Computed values

PBEsol predicts that Mg2Zn3SSe4 (No. 44) has a volume of the conventional unit cell of 462.1 Å³, a number of atoms in the cell of 20 and a volume per atom of 23.10 Å³.
PBEsol gives Na4AgTl3 (No. 115) a unit cell volume (Z = 1) of 196.2 Å³.
r²SCAN gives MnW2O7 (No. 148) a volume of the unit cell (hexagonal axes) of 593.7 Å³ and a number of atoms in the cell of 30.
rev-vdW-DF2 predicts that Sm-type thulium has a cell volume V (hexagonal axes, 9 atoms) of 260.1 Å³.
r²SCAN gives TaNb3V2N6 (No. 156) a unit cell volume of 121.7 Å³ and a number of formula units Z of 1.
r²SCAN0 gives lawrencite (FeCl2) (R-3m) a unit cell volume (hexagonal axes, Z = 3) of 205.0 Å³ and a volume per atom of 22.78 Å³.
PET-OMat-S (machine-learned potential) gives Mn2Fe4Ni (R-3m) a volume of the conventional unit cell (hexagonal axes, 21 atoms) of 222.4 Å³.
r²SCAN gives CoPdAgIn (Pmmm) a cell volume (Z = 1) of 64.35 Å³ and a volume per atom of 16.09 Å³.
r²SCAN+SOC predicts that hcp cadmium has a unit-cell volume (2 atoms) of 43.93 Å³.
r²SCAN+rVV10 predicts that CsZnAs (No. 194) has a unit cell volume (Z = 2) of 180.4 Å³.
r²SCAN gives CsAlSiO4 (No. 173) a volume of the conventional unit cell (Z = 2) of 226.8 Å³.
BEEF-vdW predicts that Nb2Co3Al (P63/mmc) has a unit cell volume (12 atoms) of 160.1 Å³.
PBE+U gives BaSrCo2F8 (P21/m) a unit-cell volume (24 atoms) of 365.5 Å³.
r²SCAN predicts that AcTaON2 (No. 1) has a unit-cell volume of 278.2 Å³ and a number of atoms in the cell of 20.
PET-OMat-S (machine-learned potential) gives InGaAlP3 (P3m1) a cell volume V of 135.9 Å³, a number of formula units Z of 1 and a volume per atom of 22.64 Å³.
rev-vdW-DF2 gives Ge5S6 (No. 166) a unit cell volume (hexagonal axes, 33 atoms) of 652.7 Å³.
r²SCAN predicts that RhIrIn6 (No. 65) has a volume of the conventional unit cell of 714.9 Å³ and a number of formula units Z of 4.
optB86b-vdW gives niobium dioxide (No. 14) a volume of the conventional unit cell (18 atoms) of 212.8 Å³ and a volume per atom of 11.82 Å³.
PBEsol predicts that YAg2Ga2 (No. 139) has a unit cell volume of 190.4 Å³ and a number of formula units Z of 2.
MEAM (force field) predicts that D03-ordered triiron aluminide has a unit cell volume (16 atoms) of 190.9 Å³.
r²SCAN predicts that ZnScPdNi (No. 216) has a conventional cell volume (16 atoms) of 235.6 Å³.
PBEsol predicts that β-AlGaO3 has a cell volume of 202.0 Å³ and a number of formula units Z of 4.
GFN1-xTB (tight binding) gives Co4GeSi3 (No. 146) a unit cell volume (hexagonal axes) of 278.4 Å³ and a number of atoms in the cell of 24.
LDA gives BaCa2Ag3O6 (No. 12) a volume of the conventional unit cell of 332.1 Å³ and a number of atoms in the cell of 24.
PBE+D3(BJ) gives Cd6S3Se2Te (No. 123) a cell volume V (12 atoms) of 270.6 Å³.
r²SCAN predicts that Cs3AgO (No. 194) has a volume of the unit cell of 406.1 Å³ and a number of formula units Z of 2.
CHGNet 0.3.0 (machine-learned potential) predicts that LiIrSi2O6 (R3) has a volume of the conventional unit cell (hexagonal axes, 30 atoms) of 262.4 Å³.
r²SCAN+D3(BJ) gives As2SSe2 (No. 12) a unit cell volume of 470.2 Å³ and a number of formula units Z of 4.
HSE06 gives cubic zirconium vanadate (No. 205) a unit cell volume of 702.4 Å³ and a number of atoms in the cell of 40.
PBEsol gives Nb3Au (Pm-3n) a unit cell volume (Z = 2) of 138.6 Å³.
PBEsol gives Y6InGaC2 (No. 225) a unit-cell volume of 904.9 Å³ and a number of atoms in the cell of 40.
r²SCAN gives CsBr2 (No. 139) a volume of the conventional unit cell of 542.8 Å³ and a number of formula units Z of 4.